Simulation summary

| Crystal | Space group | Functional | Result |
|---|---|---|---|
| HfO8TiV2 | C222 | MACE-MPA-0 (machine-learned potential) | volume of the conventional unit cell (24 atoms) 294.1 Å³ |
| rubidium hexafluorobismuthate | R-3 | HSE | volume of the conventional unit cell (hexagonal axes, 24 atoms) 441.1 Å³ |
| As3BiIn4 | Amm2 | AM05 | volume of the conventional unit cell (Z = 2) 492.6 Å³ |
| strontium pyrotantalate | Cmcm | MACE-MPA-0+D3(BJ) (machine-learned potential) | volume of the conventional unit cell (44 atoms) 625.8 Å³ |
| Al2Ce2Co15 | R-3m | r²SCAN | volume of the conventional unit cell (hexagonal axes, 57 atoms) 741.0 Å³ |
| L12 LaPd3 | Pm-3m | r²SCAN | volume of the conventional unit cell 74.16 Å³; number of atoms in the cell 4 |
| In3Te4 | R-3m | r2SCAN+rVV10 | volume of the conventional unit cell (hexagonal axes) 650.6 Å³; number of formula units Z 3 |
| CaNiRuGe2 | I-4m2 | HSEsol | volume of the conventional unit cell (10 atoms) 166.1 Å³ |